First-principles data

With PBEsol, we obtain for Hg$_{3}$SeTe$_{2}$ [Cm] a conventional cell volume of 392.7 Å³ and a number of formula units Z of 2.

Calculations on Sc$_{2}$GaN$_{3}$ [Imm2] with r²SCAN yield a conventional cell volume (Z = 6) of 427.0 Å³.

With PBE+D3(BJ), we obtain for LiGaSSe [P$\bar{6}$m2] a conventional cell volume of 176.6 Å³ and a number of atoms in the cell of 8.

Calculations on RbSrBi [P4/nmm] with PBEsol yield a conventional cell volume (Z = 2) of 278.5 Å³.

With PBEsol, we obtain for VMo$_{5}$ [Cmmm] a conventional cell volume of 179.0 Å³ and a number of atoms in the cell of 12.

Calculations on BaSrBe$_{4}$P$_{4}$ [Cmmm] with r²SCAN yield a conventional cell volume of 349.8 Å³ and a number of formula units Z of 2.

With SevenNet-0 (machine-learned potential), we obtain for CsRbNaYCl$_{6}$ [F$\bar{4}$3m] a conventional cell volume (Z = 4) of 1281 Å³.

Calculations on AlBAs$_{2}$ [P$\bar{6}$m2] with PBE+D3 yield a conventional cell volume (Z = 1) of 104.7 Å³.